crystal & theory & remark & valence offset (film less substrate) [eV] & conduction offset (film less substrate) [eV] \\
\hline
rhombohedral RbNdS$_2$(10-11) on top of tetragonal Ga$_2$Te$_5$(101) & r²SCAN+rVV10 with HSE06 band edges & 4f levels left out & -0.788 & 0.792 \\